{"compound": "CsHgSbCl6", "space_group": "P312", "method": "r2SCAN with spin–orbit coupling", "spin-orbit-induced spin splitting in the valence band [meV]": 6, "spin splitting of the conduction band [meV]": 0.00}
{"compound": "K3GeTe3", "space_group": "C2/c", "method": "r2SCAN with spin–orbit coupling", "spin-orbit-induced spin splitting in the valence band [meV]": 0.00, "spin-splitting parameter α of the valence band [eV Å]": 0.00, "spin splitting of the conduction band [meV]": 0.00, "spin-splitting parameter α of the conduction band [eV Å]": 0.00}
{"compound": "Bi6ZnO8(SO4)2", "space_group": "C2", "method": "r2SCAN with spin–orbit coupling", "spin-orbit-induced spin splitting in the valence band [meV]": 5, "spin splitting of the conduction band [meV]": 80, "spin-splitting parameter α of the conduction band [eV Å]": 0.51}
{"compound": "Te2S3Cl", "space_group": "P-1", "method": "r2SCAN with spin–orbit coupling", "spin-orbit-induced spin splitting in the valence band [meV]": 0.00, "spin-splitting parameter α of the valence band [eV Å]": 0.00, "spin splitting of the conduction band [meV]": 0.00, "spin-splitting parameter α of the conduction band [eV Å]": 0.00}
{"compound": "KNa2AgO2", "space_group": "Pnnm", "method": "r2SCAN with spin–orbit coupling", "spin-orbit-induced spin splitting in the valence band [meV]": 0.00, "spin-splitting parameter α of the valence band [eV Å]": 0.00, "spin splitting of the conduction band [meV]": 0.00, "spin-splitting parameter α of the conduction band [eV Å]": 0.00}
{"compound": "PbAt2", "space_group": "R-3m", "method": "r2SCAN with spin–orbit coupling", "spin-orbit-induced spin splitting in the valence band [meV]": 0.00, "spin-splitting parameter α of the valence band [eV Å]": 0.00, "spin splitting of the conduction band [meV]": 0.00, "spin-splitting parameter α of the conduction band [eV Å]": 0.00}
{"compound": "C8H17N5O5Zn", "space_group": "C2", "method": "r2SCAN with spin–orbit coupling", "spin-orbit-induced spin splitting in the valence band [meV]": 0.00, "spin splitting of the conduction band [meV]": 0.00}
{"compound": "Rb3Nb2AsSe11", "space_group": "Cc", "method": "r2SCAN with spin–orbit coupling", "spin-orbit-induced spin splitting in the valence band [meV]": 20, "spin splitting of the conduction band [meV]": 2}
{"compound": "C7H7BN2O", "space_group": "P21/c", "method": "r2SCAN with spin–orbit coupling", "spin-orbit-induced spin splitting in the valence band [meV]": 0.00, "spin-splitting parameter α of the valence band [eV Å]": 0.00, "spin splitting of the conduction band [meV]": 0.00, "spin-splitting parameter α of the conduction band [eV Å]": 0.00}
{"compound": "Ba3SrS4", "space_group": "P4/mmm", "method": "r2SCAN with spin–orbit coupling", "spin-orbit-induced spin splitting in the valence band [meV]": 0.00, "spin-splitting parameter α of the valence band [eV Å]": 0.00, "spin splitting of the conduction band [meV]": 0.00, "spin-splitting parameter α of the conduction band [eV Å]": 0.00}
{"compound": "Na3Ca2PaTe6", "space_group": "C2/m", "method": "r2SCAN with spin–orbit coupling", "spin-orbit-induced spin splitting in the valence band [meV]": 0.00, "spin-splitting parameter α of the valence band [eV Å]": 0.00, "spin splitting of the conduction band [meV]": 0.00, "spin-splitting parameter α of the conduction band [eV Å]": 0.00}
{"compound": "Cs3Ca2F7", "space_group": "I4/mmm", "method": "r2SCAN with spin–orbit coupling", "spin-orbit-induced spin splitting in the valence band [meV]": 0.00, "spin-splitting parameter α of the valence band [eV Å]": 0.00, "spin splitting of the conduction band [meV]": 0.00, "spin-splitting parameter α of the conduction band [eV Å]": 0.00}
{"compound": "Cs4CaGe3Br12", "space_group": "Im-3m", "method": "r2SCAN with spin–orbit coupling", "spin-orbit-induced spin splitting in the valence band [meV]": 0.00, "spin-splitting parameter α of the valence band [eV Å]": 0.00, "split-off gap in the conduction band [eV]": 0.14, "spin splitting of the conduction band [meV]": 0.00, "spin-splitting parameter α of the conduction band [eV Å]": 0.00}
{"compound": "C14H14S2", "space_group": "P21/c", "method": "r2SCAN with spin–orbit coupling", "spin-orbit-induced spin splitting in the valence band [meV]": 0.00, "spin-splitting parameter α of the valence band [eV Å]": 0.00, "spin splitting of the conduction band [meV]": 0.00, "spin-splitting parameter α of the conduction band [eV Å]": 0.00}
{"compound": "K2BaThTe4", "space_group": "P2/m", "method": "r2SCAN with spin–orbit coupling", "spin-orbit-induced spin splitting in the valence band [meV]": 0.00, "spin-splitting parameter α of the valence band [eV Å]": 0.00, "spin splitting of the conduction band [meV]": 0.00, "spin-splitting parameter α of the conduction band [eV Å]": 0.00}
{"compound": "SrYAuSe3", "space_group": "Cmcm", "method": "r2SCAN with spin–orbit coupling", "spin-orbit-induced spin splitting in the valence band [meV]": 0.00, "spin-splitting parameter α of the valence band [eV Å]": 0.00, "spin splitting of the conduction band [meV]": 0.00, "spin-splitting parameter α of the conduction band [eV Å]": 0.00}
{"compound": "C3H5N9O3", "space_group": "P21", "method": "r2SCAN with spin–orbit coupling", "spin-orbit-induced spin splitting in the valence band [meV]": 2, "spin splitting of the conduction band [meV]": 1}
{"compound": "Ga7Te10", "space_group": "R32", "method": "r2SCAN with spin–orbit coupling", "spin-orbit-induced spin splitting in the valence band [meV]": 13, "spin-splitting parameter α of the valence band [eV Å]": 0.14, "spin splitting of the conduction band [meV]": 31, "spin-splitting parameter α of the conduction band [eV Å]": 0.39}
{"compound": "Cs2CuBr5", "space_group": "I4mm", "method": "r2SCAN with spin–orbit coupling", "spin-orbit-induced spin splitting in the valence band [meV]": 14, "spin-splitting parameter α of the valence band [eV Å]": 0.15, "spin splitting of the conduction band [meV]": 18}
{"compound": "CsTl2ZnBr5", "space_group": "I4/mcm", "method": "r2SCAN with spin–orbit coupling", "spin-orbit-induced spin splitting in the valence band [meV]": 0.00, "spin-splitting parameter α of the valence band [eV Å]": 0.00, "spin splitting of the conduction band [meV]": 0.00, "spin-splitting parameter α of the conduction band [eV Å]": 0.00}
{"compound": "Cs2Ag2ZrSe2S2", "space_group": "C2", "method": "r2SCAN with spin–orbit coupling", "spin-orbit-induced spin splitting in the valence band [meV]": 20, "spin splitting of the conduction band [meV]": 0.00, "spin-splitting parameter α of the conduction band [eV Å]": 0.11}
{"compound": "KCuO", "space_group": "I4/mmm", "method": "r2SCAN with spin–orbit coupling", "spin-orbit-induced spin splitting in the valence band [meV]": 0.00, "spin-splitting parameter α of the valence band [eV Å]": 0.00, "spin splitting of the conduction band [meV]": 0.00, "spin-splitting parameter α of the conduction band [eV Å]": 0.00}
{"compound": "InAlO3", "space_group": "P63/mmc", "method": "r2SCAN with spin–orbit coupling", "spin-orbit-induced spin splitting in the valence band [meV]": 0.00, "spin-splitting parameter α of the valence band [eV Å]": 0.00, "spin splitting of the conduction band [meV]": 0.00, "spin-splitting parameter α of the conduction band [eV Å]": 0.00}
{"compound": "Mg3Zr2TiN6", "space_group": "C2/m", "method": "r2SCAN with spin–orbit coupling", "spin-orbit-induced spin splitting in the valence band [meV]": 0.00, "spin-splitting parameter α of the valence band [eV Å]": 0.00, "spin splitting of the conduction band [meV]": 0.00, "spin-splitting parameter α of the conduction band [eV Å]": 0.00}
{"compound": "KCaBO3", "space_group": "P63/mmc", "method": "r2SCAN with spin–orbit coupling", "spin-orbit-induced spin splitting in the valence band [meV]": 0.00, "spin-splitting parameter α of the valence band [eV Å]": 0.00, "spin splitting of the conduction band [meV]": 0.00, "spin-splitting parameter α of the conduction band [eV Å]": 0.00}
{"compound": "C8H7NO6", "space_group": "P21/m", "method": "r2SCAN with spin–orbit coupling", "spin-orbit-induced spin splitting in the valence band [meV]": 0.00, "spin-splitting parameter α of the valence band [eV Å]": 0.00, "spin splitting of the conduction band [meV]": 0.00, "spin-splitting parameter α of the conduction band [eV Å]": 0.00}
{"compound": "CsBe2AcF8", "space_group": "R-3", "method": "r2SCAN with spin–orbit coupling", "spin-orbit-induced spin splitting in the valence band [meV]": 0.00, "spin-splitting parameter α of the valence band [eV Å]": 0.00, "spin splitting of the conduction band [meV]": 0.00, "spin-splitting parameter α of the conduction band [eV Å]": 0.00}
{"compound": "K2HfSnS4", "space_group": "P2/m", "method": "r2SCAN with spin–orbit coupling", "spin-orbit-induced spin splitting in the valence band [meV]": 0.00, "spin-splitting parameter α of the valence band [eV Å]": 0.00, "spin splitting of the conduction band [meV]": 0.00, "spin-splitting parameter α of the conduction band [eV Å]": 0.00}
{"compound": "AgScF4", "space_group": "P21/c", "method": "r2SCAN with spin–orbit coupling", "spin-orbit-induced spin splitting in the valence band [meV]": 0.00, "spin-splitting parameter α of the valence band [eV Å]": 0.00, "spin splitting of the conduction band [meV]": 0.00, "spin-splitting parameter α of the conduction band [eV Å]": 0.00}
{"compound": "SiBPN4", "space_group": "R3", "method": "r2SCAN with spin–orbit coupling", "spin-orbit-induced spin splitting in the valence band [meV]": 6, "spin splitting of the conduction band [meV]": 6}
{"compound": "Nb3SeI4Br3", "space_group": "P3m1", "method": "r2SCAN with spin–orbit coupling", "spin-orbit-induced spin splitting in the valence band [meV]": 3, "spin splitting of the conduction band [meV]": 7}
{"compound": "C7H6AgF3N2O2", "space_group": "P-1", "method": "r2SCAN with spin–orbit coupling", "spin-orbit-induced spin splitting in the valence band [meV]": 0.00, "spin-splitting parameter α of the valence band [eV Å]": 0.00, "spin splitting of the conduction band [meV]": 0.00, "spin-splitting parameter α of the conduction band [eV Å]": 0.00}